First-principles data

TM run on Ba₂ZrPbO₆ (Fm3̄m) finished: volume of the unit cell (Z = 4) = 613.2 Å³
DFT (r2SCAN) run on ordered BaTe₀.₅S₀.₅ (P4/mmm) finished: volume of the unit cell (4 atoms) = 155.8 Å³
DFT (LDA) run on Pb₂CdCl₆ (P3m1) finished: volume of the unit cell (Z = 1) = 236.0 Å³, volume per atom = 26.22 Å³
DFT (r2SCAN) run on KAgBi₂Se₄ (R3̄m) finished: volume of the unit cell (hexagonal axes) = 663.1 Å³, number of formula units Z = 3